| Compound | Symmetry | Case | Method | Remark | Result |
|---|---|---|---|---|---|
| rutile SnO2 | No. 136 | Al on the Sn site (AlSn), under the most favorable growth conditions for the defect | r2SCAN with HSE06 band edges | further charges may be stable | formation energy with Fermi level at valence band top (charge +2) 2.49 eV; formation energy with Fermi level at valence band top (charge +1) 2.04 eV; formation energy with Fermi level at valence band top (charge 0) 2.04 eV; formation energy with Fermi level at valence band top (charge -1) 3.15 eV |
| Na2Li(NH2)3 | P42/m | Na vacancy, site 2a at 0 0 0, in equilibrium with the phases into which the crystal would decompose | r2SCAN with HSE06 band edges | further charges may be stable | formation energy with Fermi level at valence band top (charge 0) 1.99 eV; formation energy with Fermi level at valence band top (charge -1) 3.32 eV |
| barium calcium platinum oxide Ba2CaPtO6 | No. 225 | - | DFT (r2SCAN) | - | mean Bader basin volume (Ba) 22.9 Å³; mean Bader basin volume (Ca) 10.5 Å³; mean Bader basin volume (Pt) 10.8 Å³; mean Bader basin volume (O) 13.3 Å³ |
| scandium gold germanide ScAuGe | No. 187 | - | DFT (r2SCAN) | - | calculated band gap 0.00 eV |